Formula  Symmetry  Functional  Result
cubic BP(110) on tetragonal BaSrTi2O6(100) [perovskite (110)]  -  r²SCAN+rVV10  ideal work of separation (W_sep) 1.70 J/m²; closest atomic contact across the interface 1.46 angstrom; interface dipole potential step ΔV 1.89 eV
Ac1 Fe1 H1 P1  P4/nmm, tetragonal  r2SCAN meta-GGA  magnetic polarization J 0.49 T; spin polarization P at the Fermi energy -38 %